rhombohedral ZrTi4Te8 (R-3m) by r²SCAN+rVV10 => calculated band gap in the presence of spin-orbit coupling 0.00 eV
TiAl7 (C2/m), neutral Al vacancy (site 4 of 4), 32-atom cell by HSEsol => electronic DOS in a window of about ±0.4 eV centered on the Fermi energy 0.413 states/eV per atom
cubic Ba2YRhO6 (Fm-3m) by r2SCAN meta-GGA => Pugh's ratio B/G 1.90, longitudinal elastic wave velocity (vl) 6.23 km/s, transverse sound velocity 3.47 km/s, Debye-averaged speed of sound 3.86 km/s, Debye temperature 472 K, minimum lattice contribution to the thermal conductivity 1.2 W/m·K
orthorhombic RbBaPO4 (Pnma) by r²SCAN + spin-orbit coupling => r2SCAN Eg w/ SOC 5.99 eV
Ba4InIrO8 (Cmmm) by r2SCAN meta-GGA => √⟨u²⟩ per Cartesian component for Ba at 0 K 0.036 Å, √⟨u²⟩ per Cartesian component for In at 0 K 0.031 Å, √⟨u²⟩ per Cartesian component for Ir at 0 K 0.026 Å, √⟨u²⟩ per Cartesian component for O at 0 K 0.063 Å
monoclinic Ca4Nb2O9 (P2_1/c), Li dopant on a Ca site (Li_Ca), site 4e at 0.38 0.02 0.07, in the growth that favours it most by r²SCAN with HSE06 band edges => formation energy with the Fermi level at midgap 0.18 eV
Rb2BiAuCl6 (P1) by r²SCAN+rVV10 => VBM-referenced center of mass of the occupied Au 5d partial DOS -1.83 eV, Cl 3p electron count per atom (filled states) 5.5, VBM-referenced center of mass of the occupied Cl 3p partial DOS -2.15 eV
tetragonal WMo2Cr (P4/mmm) by r2SCAN meta-GGA => Vzz at the Cr nucleus -0.89 ×10²¹ V/m², ηQ(Cr) 0.00, abs(CQ) for Cr 3.24 MHz, Cr NQR frequency ν_NQR (highest line) 1.62 MHz
tetragonal VCrCo (P4/nmm) by r2SCAN meta-GGA => V 3d projected DOS at the Fermi level (states/eV per V atom) 0.72, Cr 3d projected DOS at the Fermi level (states/eV per Cr atom) 0.33, Co 3d projected DOS at the Fermi level (states/eV per Co atom) 0.93
monoclinic ordered Rb0.5Na1.5AgBi (Pm) by r²SCAN+rVV10 => formation energy relative to the convex hull 54 meV per atom, cohesive energy Ec 2.27 eV/atom, density ρ 5.45 g/cc, formation energy with SOC -0.303 eV/atom
monoclinic C2H6Cl4STe (P2_1/c) by HSE06 hybrid DFT => calculated min. direct gap 3.29 eV, calculated band gap in the presence of spin-orbit coupling 3.03 eV, calculated direct band gap with SOC 3.10 eV
cubic SrO (100)/tetragonal SnO (001) stack by r²SCAN+rVV10 => W_sep 0.342 J/m2, minimum distance across the interface d_min 3.63 Å, interfacial dipole -0.0943 eV
tetragonal HfTiAg (I4mm) by PBEsol+DMFT => max. long-lived d moment (PM state) 0.101 μ_B, maximum instantaneous local moment of a d shell 1.651 μ_B, quasiparticle mass renormalization 1.093
monoclinic ZrV2Se4 (Cm) by r²SCAN and PBEsol+U => highest electromechanical coupling k² in the thickness-shear mode 1.4 %, largest thin-film piezoelectric coefficient e31,f 0.44 C/m², energy harvesting figure of merit in the optimum orientation 1.2 GPa
orthorhombic Ba2Au5Ge (Imm2) by r2SCAN meta-GGA => Ba 5d projected DOS at the Fermi level (states/eV per Ba atom) 0.37, Au 5d projected DOS at the Fermi level (states/eV per Au atom) 0.060, Ge 4s projected DOS at the Fermi level (states/eV per Ge atom) 0.069, Ge 4p projected DOS at the Fermi level (states/eV per Ge atom) 0.47
Sc8AsP3Te3 (R-3m) by r2SCAN meta-GGA => average interband ε₂ between 800 and 2500 nm 11
orthorhombic ZnFeGaO4 (Imma) by r²SCAN+U => averaged Zn self-IFC 164 N/m, averaged Fe self-IFC 266 N/m, averaged Ga self-IFC 270 N/m, averaged O self-IFC 215 N/m
tetragonal HoFe4Al8 (I4/mmm), neutral missing Ho atom (v_Ho), Ho-rich by r2SCAN meta-GGA => formation energy before relaxation 3.93 eV, change in total magnetic moment excluding 4f moments 1.3 μ_B
cubic CuAl (Pm-3m) by r2SCAN meta-GGA => electronic DOS in a window of about ±0.2 eV centered on the Fermi energy 0.285 states/eV per atom, Fermi-surface average of vF 9.000 10⁵ m/s
C14H8F16I2N2 (P-1) by r²SCAN+rVV10 => Vzz at the N nucleus -7.29 ×10²¹ V/m², ηQ(N) 0.07, abs(CQ) for N 3.60 MHz, N NQR frequency ν_NQR (highest line) 2.77 MHz, Vzz at the I nucleus 126 ×10²¹ V/m², ηQ(I) 0.03
trigonal Sn2CGe (P3m1) by PET-MAD-S 1.6 (machine-learned potential) => lowest optical phonon frequency at Γ (imaginary shown as negative) 26.85 1/cm
rhombohedral TaNb6Ge (R-3m) by r2SCAN meta-GGA => Nb–Nb nearest-neighbor distance 2.80 Å, minimum Nb–Ge interatomic distance 2.82 Å, minimum Ta–Nb interatomic distance 2.82 Å
La2SnSi (P21/m) by r2SCAN meta-GGA => average Bader volume per La atom 26.2 Å^3, average Bader volume per Sn atom 34.3 Å^3, average Bader volume per Si atom 29.9 Å^3
cubic GdAg2In (Fm-3m) by r2SCAN meta-GGA => real part of the relative permittivity at 633 nm -3.7, ε2 at 633 nm 11
tetragonal Sb3Cl14Br (I4/m) by r2SCAN meta-GGA => atomic volume 30.0 A^3/atom
CsRbHfWB2O9 (Cc) by HSE06 hybrid DFT => calculated min. direct gap 5.75 eV
cubic Xe (111)/monoclinic YTaO4 (010) stack by r²SCAN+rVV10 => W_sep 0.200 J/m2, minimum distance across the interface d_min 3.54 Å, interfacial dipole -0.239 eV
monoclinic RuSe2Br6 (C2/m) by HSE06 hybrid DFT => calculated min. direct gap 2.28 eV, calculated band gap in the presence of spin-orbit coupling 1.92 eV
Li2Mn3GeO6 (P31m) by r²SCAN+U, by a search for non-collinear orders => total magnetic moment allowing for noncollinear order 0.00 μB per formula unit
TiAl4 (I4/m), no spin by r2SCAN meta-GGA => bulk modulus B 105 GPa
tetragonal SrPd3P (P4mm) by r2SCAN meta-GGA => imaginary part of the interband dielectric function at 0.5 eV 17, imaginary part of the interband dielectric function at 0.75 eV 13, imaginary part of the interband dielectric function at 1 eV 9.6, imaginary part of the interband dielectric function at 1.25 eV 17, imaginary part of the interband dielectric function at 1.5 eV 19, imaginary part of the interband dielectric function at 2 eV 17
hexagonal CsCrH3 (P6_3/mmc) by r2SCAN meta-GGA => average Bader volume per Cs atom 40.7 Å^3, average Bader volume per Cr atom 14.0 Å^3, average Bader volume per H atom 12.4 Å^3